1. In5MnCa (No. 123): DFT (r2SCAN) principal component of the electric field gradient at the calcium site -0.21 ×10²¹ V/m², asymmetry parameter η of the Ca EFG tensor 0.00, abs(CQ) for Ca 0.212 MHz, highest Ca NQR frequency 0.045 MHz, principal component of the electric field gradient at the manganese site -1.03 ×10²¹ V/m², asymmetry parameter η of the Mn EFG tensor 0.00